Calculated properties

Compound  Symmetry  Method  Result
indium antimony telluride (In3SbTe2)  P-3m1, #164  r2SCAN+rVV10  unit-cell volume (6 atoms) 173.0 Å³
Sr2Ca2Mg2SbAsP2  Cm, #8  r2SCAN meta-GGA  unit-cell volume (20 atoms) 535.6 Å³
Na2Fe2OSe2  I4/mmm, #139  r2SCAN meta-GGA  unit-cell volume 244.0 Å³; number of formula units Z 2
LaAlSi  I4_1md, #109  DFT-LDA  unit-cell volume (Z = 4) 262.1 Å³
Ni8As6BiSb  Fmm2  DFT (PBE)  unit-cell volume (Z = 4) 1000 Å³; volume per atom 15.63 Å³
CaGa2O4  P21/m  MACE-MPA-0 (machine-learned potential)  unit-cell volume (Z = 2) 164.7 Å³; volume per atom 11.76 Å³
Sc13Ru7IrPt6Si  P1, #1  r2SCAN meta-GGA  unit-cell volume 459.8 Å³; number of formula units Z 1
CuCd2GaTe4  I-42m  PET-MAD-S 1.6 (machine-learned potential)  unit-cell volume 497.8 Å³; number of atoms in the cell 16; volume per atom 31.11 Å³
Ti5Co4Pt  P4/mmm  SevenNet-0 (machine-learned potential)  unit-cell volume 137.1 Å³; number of atoms in the cell 10
Na2BeTe2  Ibam, #72  r2SCAN+rVV10  unit-cell volume (20 atoms) 520.4 Å³; volume per atom 26.02 Å³
RbSr6InNb16O32  Pm, #6  r2SCAN meta-GGA  unit-cell volume (56 atoms) 777.8 Å³
CdSn4Se5  I4/m, #87  vdW-DF3-opt1  unit-cell volume 520.9 Å³; number of formula units Z 2